DFT results

compound	symmetry	method	average on-site force constant of Cs [N/m]	average on-site force constant of Sr [N/m]	average on-site force constant of Cl [N/m]
CsSr2Cl5	Immm	r2SCAN+rVV10	21	90	50